crystal & space group & theory & unit cell volume [Å³] & number of atoms in the cell & volume per atom [Å³] \\
\hline
tetragonal Ba$_{2}$PbTi$_{3}$O$_{9}$ & P4/mmm, No. 123 & DFT-PBEsol & 185.3 & 15 & 12.36 \\